formula; symmetry; system; experimental value; method; remark; result
LiCr2(PO4)3; Cc, monoclinic; -; -; r2SCAN+U; -; "nearest-neighbour bond length d(P–O) 1.51 angstrom; nearest-neighbour bond length d(Cr–O) 1.85 angstrom; nearest-neighbour bond length d(Li–O) 2.09 angstrom"
Ca3SbAs; Pmmn, orthorhombic; -; -; r2SCAN+rVV10; -; "As 4p PDOS per atom integrated over occupied states 5.0; arsenic 4p band centre (filled states only, valence band top at zero) -1.62 eV"
ScRuGa2; P2_1/m, monoclinic; -; -; DFT-r2SCAN; -; "L* value 77; redness (a*) 1; CIELAB b* (+ yellow, − blue) 3; C*_ab 3"
amorphous Ge37In12Te51; -; -; -; r2SCAN+rVV10; a learned potential made the glass; "density ρ 5.610 g/cc; modulus of elasticity 26.226 GPa; average coordination number 3.110; average bond length 2.768 angstrom; ΔE_f -0.027 eV per atom"
Mn3C (trimanganese carbide); Pnma, orthorhombic; -; -; DFT-r2SCAN; -; nearest-neighbour bond length d(Mn–C) 2.04 angstrom
InSnSbO6; P4_2nm, tetragonal; -; -; DFT-r2SCAN; -; V/N 12.2 Å³ per atom
Ca2MnGe2; C2/m, monoclinic; -; -; DFT-r2SCAN; metallic, and in good metals electrons carry most of the heat; "Pugh's ductility index (B/G) 1.26; longitudinal wave speed c_L 5.22 km s⁻¹; transverse elastic wave velocity v_t 3.24 km s⁻¹; average acoustic velocity 3.58 km s⁻¹; Θ_D 377 K; amorphous limit of the lattice thermal conductivity 0.82 W m-1 K-1"
Ti3C2Se; P-3m1; -; -; DFT-PBEsol; -; formation energy -1.02 eV per atom
La2Ru3; Fdd2, orthorhombic; -; -; DFT-r2SCAN; -; "Drude plasma frequency 1.52 eV; root-mean-square Fermi velocity 2.15 ×10⁵ m/s; ρ_0 × λ 50.7 ×10⁻¹⁶ Ω m²; minimum plasma energy ħω_p 1.08 eV; maximum plasma frequency 1.74 eV; ρλ product along the best axis 40.5 ×10⁻¹⁶ Ω m²"
Ga2SnBi2; I4/mmm, tetragonal; -; -; DFT-PBEsol; -; "a-axis length 3.813 angstrom; unit-cell edge length c 17.56 angstrom; density ρ 8.797 g/cc; average nearest-neighbor distance ⟨d_NN⟩ 3.006 angstrom; mean bond length at the Ga site for 4-fold coordination 2.696 angstrom"
Hf2TiMoN4; P2/m, monoclinic; -; -; DFT-r2SCAN; -; ⟨d⟩ from the Mo site to its 6 NNs 2.238 angstrom
BaCaCu4Si4N2; Cmmm, orthorhombic; -; -; DFT-HSE06; -; calculated bandgap energy 0.00 eV
SrPtAg4; P-6m2; -; -; DFT-HSE06; doubtful: it includes the strain energy of another functional's geometry; formation energy -0.28 eV per atom
CdZn3Sb2N6; P2_1, monoclinic; (001) face; -; r2SCAN+rVV10; -; valence band maximum below the vacuum level 5.40 eV
SrRh2Ga2; Fddd, orthorhombic; -; -; HSE06+SOC; -; "intrinsic electrical conductivity divided by the relaxation time at room temperature 1.2 ×10¹⁸ per Ω m s; intrinsic electrical conductivity divided by the relaxation time at 600 K 6.1 ×10¹⁸ per Ω m s; intrinsic electrical conductivity divided by the relaxation time at 900 K 17 ×10¹⁸ per Ω m s"
Ta2MnFe3; P6_3/mmc, hexagonal; -; -; PBEsol+DMFT at 600 K with a fixed double counting; -; magnetic-ion share of the DMFT DOS at the gap edge where that share is smaller (0 if gapless or if a wide band sets the gap) 0.00 %
Na2RaPb4; I4/mmm; -; -; DFT-r2SCAN; -; "minimum Pb–Pb interatomic distance 3.21 angstrom; minimum Na–Na interatomic distance 3.32 angstrom; nearest-neighbour bond length d(Ra–Pb) 3.63 angstrom"
Ta2FeCo; Amm2, orthorhombic; -; -; DFT-r2SCAN; -; "Drude plasma frequency 4.09 eV; root-mean-square Fermi velocity 3.65 ×10⁵ m/s; ρ_0 × λ 11.9 ×10⁻¹⁶ Ω m²; minimum plasma energy ħω_p 2.89 eV; maximum plasma frequency 4.97 eV; ρλ product along the best axis 8.08 ×10⁻¹⁶ Ω m²"
CrAu2; C2/m; -; -; DFT-r2SCAN; -; nearest-neighbour bond length d(Cr–Au) 2.81 angstrom
ZrTi2Al5; C2/m, monoclinic; -; -; PBEsol+DMFT; -; "largest persistent d-electron local moment in the paramagnet 0.257 μ_B; highest instantaneous on-site magnetic moment of the d electrons 1.653 μ_B"
C6H11NSe5; P1, triclinic; -; -; DFT (LDA); -; average electron effective mass 2.25 mₑ
Ga8AsSb7; P2, monoclinic; neutral antimony antisite on the gallium site (site 2 of 4), 32-atom cell; -; HSEsol; -; "calculated widest gap in the density of states around E_F 0.337 eV; calculated E_LUMO − E_HOMO 0.000 eV"
Au3Ag2In; P-6m2, hexagonal; -; -; r2SCAN+SOC; -; density of electronic states g(E) within roughly 0.2 eV on either side of the Fermi level 0.272 states/eV per atom
TiSnS4; P3m1, trigonal; -1% biaxial strain in the (0001) plane; -; r2SCAN+rVV10; -; calculated E_g (direct) 0.762 eV
NpMn2Ge2; I4/mmm, tetragonal; -; -; DFT-r2SCAN; -; net magnetization 0.00 μB/atom
fluorite protactinium dioxide; -; -; density = 10.45 g/cm³ (fluorite); DFT-r2SCAN; -; "shear modulus μ 111 GPa; modulus of elasticity 284 GPa; Poisson's ratio ν 0.28; density ρ 10.9 g/cc; inverse volume compressibility 220 GPa; A_U 0.26"
K6PtAs2; R-3m, rhombohedral; -; -; r2SCAN+rVV10; -; "Drude plasma frequency 0.25 eV; root-mean-square Fermi velocity 1.84 ×10⁵ m/s; minimum plasma energy ħω_p 0.21 eV; maximum plasma frequency 0.32 eV"
LiSmEu2O4; Pnma, orthorhombic; -; -; DFT-r2SCAN; may be too low, without LO-TO splitting; frequency of the highest phonon mode 644 cm^-1
SrCa3O4; Pm-3m; -; -; DFT-HSE06; -; formation energy -2.90 eV per atom
CI4 (carbon tetraiodide); I-42m, tetragonal; -; -; HSE06+D3; -; "calculated E_g (direct) 2.167 eV; harmonic average of the effective mass of holes over crystal directions 1.314 mₑ; median of the optical transition energies 8.041 eV"
LuNbB4; P6/mmm, hexagonal; -; -; DFT-r2SCAN; -; "Lu 5d PDOS at E_F (states/eV/Lu atom) 0.19; Lu 4f PDOS at E_F (states/eV/Lu atom) 0.007; Nb 4d PDOS at E_F (states/eV/Nb atom) 0.46; B 2p PDOS at E_F (states/eV/B atom) 0.061"
SmNi2P2; Fmmm, orthorhombic; -; -; PBEsol+DMFT; -; "largest persistent d-electron local moment in the paramagnet 0.000 μ_B; highest instantaneous on-site magnetic moment of the d electrons 0.971 μ_B; m*/m_band 1.152"